DFT-r2SCAN predicts that ZrNiGa2 in I4mm, no. 107 has a Bader volume averaged over Zr sites of 14.2 Å^3, a Bader volume averaged over Ni sites of 14.7 Å^3 and a Bader volume averaged over Ga sites of 16.0 Å^3. DFT-r2SCAN gives CaMgPb2P4 in I-4, no. 82 (3 + 3 superlattice) a ΔE_f of -0.26 eV atom⁻¹. r²SCAN+rVV10 gives P4/nmm Ta2Se(001) on Fm-3m Cu(111), fit 3 a work of separation (WoS) of 0.902 J/m^2, a minimum interfacial distance of 2.46 angstrom and a contact potential of -1.07 eV. r²SCAN with HSE06 band edges gives a Hf2Si/6H-SiC (0001) stack (remark: this method failed its lab check) an n-SBH of 1.10 eV and a p-SBH of 1.81 eV. HSE06 with spin–orbit coupling predicts that n-type carriers in Sr3Lu4O9 in R32, no. 155 has a Seebeck coefficient at 300 K and a carrier concentration of 1e+18 cm⁻³ of -392 μV K⁻¹, a Seebeck coefficient at 300 K and a carrier concentration of 1e+19 cm⁻³ of -203 μV K⁻¹ and a Seebeck coefficient at 300 K and a carrier concentration of 1e+20 cm⁻³ of -63 μV K⁻¹. r²SCAN+rVV10 with HSE06 band edges gives a MoSTe/PtSe2 van der Waals heterostructure (remark: this method failed a lab check: barrier for holes) a barrier height for holes going from PtSe2 to MoSTe of -0.906 eV. DFT-HSE06 predicts that MgNi2O4 in Cm, no. 8 has a maximum magnitude of the atomic-sphere moment μ(Ni) of 1.93 μ_B and a maximum magnitude of the atomic-sphere moment μ(O) of 0.16 μ_B. DFT-PBEsol predicts that RbLiZnS2 in I-4m2, no. 119 has a lowest zone-centre optic mode frequency (negative when imaginary) of 68.89 cm-1, a lattice thermal conductivity at 300 K, averaged over x, y and z of 2.655 W/m-K, an in-plane (⊥ c) lattice thermal conductivity at 300 K of 3.242 W/m-K, a κ_L along the c axis at 300 K of 1.482 W/m-K and a directionally averaged lattice thermal conductivity at 300 K without isotope scattering of 2.703 W/m-K. DFT-r2SCAN predicts that SrCuZnGe2 in I-4m2, no. 119 has a volume per atom of 19.2 Å3/atom. Boltzmann equation in the hybrid HSE06 gives magnesium chromite in Fd-3m, no. 227 (temperature: 300) an avg. phonon linewidth/frequency (300 K, BTE, HSE06) of 0.40 % and a wave-like tunneling fraction of κ_L at 300 K from the Boltzmann transport equation with HSE06 of 1.00 %. DFT-PBEsol gives Mn8Sn in I4/mmm, no. 139 (+1% uniaxial strain along [001]) a calculated band gap E_g of 0.00 eV. DFT-r2SCAN gives Al and Ca on each other's sites in CaAl2S4 in Fddd (charge: 0) (remark: ends as another defect, in which an exchanged atom lies far from the site that it was given) a formation energy of a close antisite pair of 3.12 eV. GFN1-xTB (tight binding) predicts that Pb4SSe2Te in P4/mmm (-1% biaxial strain in the (001) plane) has a lowest zone-centre optic mode frequency (negative when imaginary) of -115.0 cm-1. DFT-r2SCAN gives Y3WC3 in Cmcm a DOS at the Fermi level (SOC included) of 0.31 per eV per atom and a spin-orbit-corrected cohesive energy E_coh of 6.57 eV atom⁻¹. DFT-r2SCAN predicts that VRuB3 in Cmcm, no. 63 has a volume per atom of 8.6 Å3/atom. DFT-r2SCAN gives CaIr2O6 in Pnma, no. 62 a bulk modulus B of 158 GPa. DFT-r2SCAN predicts that Nb2CoZn3 in P63/mmc, no. 194 has a ΔE_f of -0.15 eV atom⁻¹. DFT-r2SCAN predicts that Sr3Au4Ga4 in Immm has a volume per atom of 23.8 Å3/atom. r²SCAN+rVV10 predicts that ZrGeTe3Se in Cmc21, no. 36 has a calculated direct band gap with SOC of 0.34 eV. DFT-r2SCAN predicts that MgRh2Ga2 in P4/mbm, no. 127 has an absorptive part of the interband relative permittivity at 3 eV of 6.6 and an absorptive part of the interband relative permittivity at 5 eV of 7.6. DFT-r2SCAN gives V12PtSi3 in Pmmm a bare plasma frequency ω_pl of 2.34 eV, a √⟨v_F²⟩ of 1.68 ×10⁵ m/s, a ρ_0 × λ of 17.1 ×10⁻¹⁶ Ω m², a minimum plasma frequency of 2.24 eV, a maximum plasma energy ħω_p of 2.44 eV and a ρλ product along the best axis of 16.8 ×10⁻¹⁶ Ω m². DFT-r2SCAN gives Mg2Ag5 in C2/c a ΔE_f of -0.12 eV atom⁻¹. DFT-r2SCAN predicts that LaSc2Cu9 in P63/mmc, no. 194 has a free-carrier plasma energy without interband screening of 3.69 eV, a lowest of the three principal unscreened plasma energies of 3.45 eV, a lowest plasmon frequency of 12.28 eV, a plasmonic quality factor −ε_1/ε_2 at 633 nm of 0.83, a solar absorptance of an opaque sample of 33 % and a VLT (10 nm film) of 39 %. DFT-r2SCAN predicts that Zr2Ni2Sn in Cmmm has a lowest zone-centre optic mode frequency (negative when imaginary) of 93.04 cm-1.